PbMnF6 (#225)
functional: the RPA on formation and cohesion (on r2SCAN's orbitals)
remark: from α-Mn
E_f (RPA): -2.41 eV atom⁻¹

Zr6TiAs2 (#189)
functional: r²SCAN
absorption cross section per particle volume (C_abs/V) for a small sphere immersed in water, 400 to 700 nm: 16 μm²/μm³
absorption cross section per particle volume (C_abs/V) for a small sphere immersed in water, 700 to 1350 nm: 4.0 μm²/μm³

Ba3IrIn2 (#15)
functional: r²SCAN
density of states at the Fermi level with spin-orbit coupling: 0.70 per eV per atom

C2/m TaTe2(20-1) on Pnma LaInO3(110)
functional: r2SCAN+rVV10 with HSE06 band edges
remark: this method failed a lab check: a barrier's change between two metals on one substrate
n-type Schottky barrier: 1.68 eV
p-type Schottky barrier: 2.67 eV